Q: What does GLLB-SC give for rock salt SrSe in Fm-3m?
A: The computed excess of the least direct gap over the band gap in GLLB-SC is 0.53 eV.